NbMo2Fe9 (space group R-3m)
functional: DFT (r2SCAN)
total magnetic moment per atom: 1.78 μ_B/atom

Mg6 Mn1 O8 V1 (space group P4/mmm, tetragonal)
functional: r²SCAN+U
total magnetic moment per atom: 0.00 μ_B/atom

Cu1 Ti2 Zn3 (space group Pmm2, orthorhombic)
functional: DFT (r2SCAN)
total magnetic moment per atom: 0.15 μ_B/atom

Bi1 Mg1 Ni2 (space group Cmcm, orthorhombic)
functional: r²SCAN+rVV10
remark: the magnetic order is undecided
total magnetic moment per atom: 0.00 μ_B/atom

AgSb (space group Pmma)
functional: r²SCAN+rVV10
total magnetic moment per atom: 0.00 μ_B/atom

N4 Sc1 Ti5 (space group Pmmm, orthorhombic)
functional: DFT (r2SCAN)
total magnetic moment per atom: 0.00 μ_B/atom

Cu2 Ni1 O4 (space group C2/c, monoclinic)
functional: r²SCAN+U
total magnetic moment per atom: 0.00 μ_B/atom

MgRhTeO6 (space group P-31c)
functional: DFT (r2SCAN)
total magnetic moment per atom: 0.11 μ_B/atom

Fe4Rh4Pt5 (space group I4/m)
functional: DFT (r2SCAN)
total magnetic moment per atom: 1.41 μ_B/atom

V2MoMnB4 (space group Pmm2)
functional: DFT (r2SCAN)
total magnetic moment per atom: 0.00 μ_B/atom

Cs2 F5 Yb1 (space group C2/m, monoclinic)
functional: DFT (r2SCAN)
total magnetic moment per atom: 0.12 μ_B/atom

Au3 Bi2 Sn1 (space group Cmcm, orthorhombic)
functional: r²SCAN+rVV10
total magnetic moment per atom: 0.00 μ_B/atom

InSbTe2 (space group R3m)
functional: DFT (r2SCAN)
total magnetic moment per atom: 0.00 μ_B/atom

Cu4Hg8Ga3TaS16 (space group I-4)
functional: DFT (r2SCAN)
total magnetic moment per atom: 0.00 μ_B/atom

Cu2MnCr3Se8 (space group R-3m)
functional: DFT (r2SCAN)
total magnetic moment per atom: 0.80 μ_B/atom

Ag1 Bi1 S2 (space group Pnma, orthorhombic)
functional: DFT (r2SCAN)
total magnetic moment per atom: 0.00 μ_B/atom